cubic TmLi₂In in Fm3̄m was studied in r2SCAN+rVV10, where its unit cell volume equals 323.0 Å³ and its number of formula units Z equals 4.
hexagonal Sc₂Co₃Ge in P6₃/mmc was studied in r2SCAN meta-GGA, where its unit cell volume (12 atoms) equals 165.0 Å³.
trigonal Cs₃Te₂S in P31m was studied in r2SCAN+rVV10, where its unit cell volume equals 567.5 Å³ and its number of formula units Z equals 2.
cubic Cs₂CdHgBr₆ in Fm3̄m was studied in DFT (PBEsol), where its unit cell volume equals 1342 Å³ and its number of formula units Z equals 4.
Within r2SCAN meta-GGA, hexagonal Be₅Hf in P6/mmm is found to have a unit cell volume of 60.70 Å³, a number of formula units Z of 1 and a volume per atom of 10.12 Å³.
Within PET-MAD-S 1.6+D3(BJ) (machine-learned potential), LiAgB2S4 in I-4 is found to have a unit cell volume (16 atoms) of 244.2 Å³.
tetragonal Ca₂Pd in I4/mcm was studied in r2SCAN meta-GGA, where its unit cell volume (Z = 4) equals 328.4 Å³.
Within r2SCAN meta-GGA, monoclinic Ga₂AlIn₃P₄As₂ in Cm is found to have a unit cell volume (Z = 2) of 569.7 Å³.
Within MACE-MPA-0 (machine-learned potential), tetragonal UNiSb₂ in P4/nmm is found to have a unit cell volume (8 atoms) of 172.6 Å³.
Within MS2, face-centered cubic Ir is found to have a unit cell volume of 55.72 Å³ and a number of atoms in the cell of 4.
Within DFT (PBEsol), rock-salt MgO is found to have a unit cell volume (Z = 4) of 74.60 Å³.
triclinic CsAu(IO₃)₄ in P1 was studied in DFT (PBEsol), where its unit cell volume (Z = 1) equals 311.4 Å³.
LiBaBi in P63/mmc was studied in PET-MAD-S 1.6 (machine-learned potential), where its unit cell volume equals 202.8 Å³, its number of formula units Z equals 2 and its volume per atom equals 33.80 Å³.
trigonal PbCd₃S₂Te₂ in P3m1 was studied in MACE-MPA-0 (machine-learned potential), where its unit cell volume equals 268.0 Å³, its number of formula units Z equals 1 and its volume per atom equals 33.50 Å³.
Within r2SCANh, rhombohedral TlCuSb₂Te₄ in R3m is found to have a unit cell volume (hexagonal axes) of 754.6 Å³ and a number of formula units Z of 3.
Within r2SCAN meta-GGA, orthorhombic CdBi₂O₆ in Pmn2₁ is found to have a unit cell volume of 254.7 Å³ and a number of atoms in the cell of 18.